1. TlRbSn2O3 (space group R-3m), on the lattice of CsRbSn2O3: hybrid DFT (HSE06) computed smallest direct gap 2.333 eV, median energy of the optical transitions 4.835 eV
2. CaC₂-III: MS2 computed smallest direct gap 3.325 eV